{"formula": "Co1 Fe1", "sg": "P21/m", "xc": "WC", "magnetic moment [μB per formula unit]": 4.29}